* Na-Ti-Hg compound NaTiHg in Pbcm: DFT (r2SCAN) volume 22.4 Å^3/atom
* strontium rhodium tin antimonide SrRh₆Sn₃Sb in P-6m2, Sb–Sn exchange defect, charge: 0: DFT (r2SCAN) site-exchange energy for two neighboring atoms 0.14 eV
* Ni-Al compound Ni₅Al₃ in Cmmm, palladium substitutional on nickel (next to 6 Al and 6 Ni), substitution level 1/20: r2SCAN+rVV10 energy of substitution -0.20 eV
* Zr₂AuNiCu₂In₂ in P-4m2: DFT (r2SCAN) crystal density 9.779 g/cm3, mean NN distance 2.772 Å, lattice parameter a 4.525 Å, c-axis length 6.591 Å, average Au-site bond length (8 nearest neighbors) 2.853 Å